PET-MAD-S 1.6 (machine-learned potential) gives zinc-blende MgSe [F-43m] a conventional cell volume (Z = 4) of 211.2 Å³ and a volume per atom of 26.40 Å³.
r²SCAN predicts that AlYAg2 [Fm-3m] has a conventional cell volume of 314.3 Å³ and a number of formula units Z of 4.
SCAN predicts that Mo2WAl9 [Fmmm] has a volume of the unit cell (48 atoms) of 711.0 Å³.
r²SCAN gives Au [Fm-3m] a cell volume V of 70.13 Å³ and a number of atoms in the cell of 4.
MACE-MPA-0 (machine-learned potential) predicts that PdCuAsSe [P4/nmm] has a unit-cell volume (8 atoms) of 184.0 Å³.
r2SCAN+D3(BJ) predicts that YB12 [Fm-3m] has a unit cell volume (52 atoms) of 416.0 Å³.
HSE predicts that Ga3B2P5 [Imm2] has a cell volume V (Z = 2) of 329.2 Å³.
GGA-PBE gives K2Pt [Fm-3m] a volume of the conventional unit cell of 450.8 Å³ and a number of formula units Z of 4.
EAM (force field) gives Pd2AgAu [Fm-3m] a cell volume V of 256.2 Å³, a number of formula units Z of 4 and a volume per atom of 16.01 Å³.
r2SCAN+rVV10 gives In23TcAs7Te24Se [Cm] a unit cell volume (Z = 2) of 3750 Å³.
r²SCAN gives Mg8AgAu2 [C2/m] a unit cell volume (22 atoms) of 460.2 Å³.
r²SCAN predicts that Al3Ga5N8 [I-4m2] has a cell volume V of 352.4 Å³ and a number of formula units Z of 2.
r2SCAN+U predicts that Ra2La2Fe4O11 [Cmmm] has a unit cell volume of 506.2 Å³ and a number of formula units Z of 2.
r2SCAN+U gives MgZn7Ni8O16 [R-3m] a volume of the conventional unit cell (hexagonal axes) of 904.3 Å³ and a number of formula units Z of 3.
Stillinger-Weber (force field) gives HgS [P6_3mc] a unit-cell volume of 301.5 Å³, a number of atoms in the cell of 12 and a volume per atom of 25.13 Å³.
vdW-DF2 predicts that Mg2LaYSc2Pt4 [C222] has a volume of the conventional unit cell (Z = 2) of 460.2 Å³.